Within r2SCAN meta-GGA, WCoNi2Ge2 (No. 99) (remark: another spin order may be lower) is found to have a magnetic moment of 2.75 μB/formula unit. Zn2Cr3MnO8 (C2/m) was studied in PBE+U (remark: another spin order may be lower), where its magnetic moment equals 0.99 μB/formula unit. Hf9ZrInGa3C6Sb (No. 156) was studied in r2SCAN meta-GGA (remark: the magnetic order is undecided), where its total spin moment equals 0.83 μB/formula unit. Within optB86b-vdW, SbICl6 (C2/m) is found to have a net magnetic moment per formula unit of 0.00 μB. HgBeTe2 (No. 26) was studied in r²SCAN+rVV10, where its total magnetic moment per formula unit equals 0.00 μB. YPdGa2 (No. 63) was studied in r2SCAN meta-GGA, where its total magnetic moment equals 0.00 μB per formula unit. Within r2SCAN meta-GGA, Zn12ScHfTi4O7N11 (Pc) is found to have a magnetic moment of 0.00 μB per formula unit. Within vdW-DF-cx, Co2Si (Pnma) is found to have a magnetic moment of 0.43 μB/formula unit.